Simulation summary

Crystal, Space group, Theory, Compression modulus [GPa]
NaNbS3, R-3, SevenNet-0+D3(BJ) (machine-learned potential), 36
Ru3Al2Co7, P3m1, PET-OMat-S (machine-learned potential), 186